[r2SCAN] rhombohedral PbCsF₃ (R3c): maximum energy harvesting figure of merit = 7.9 GPa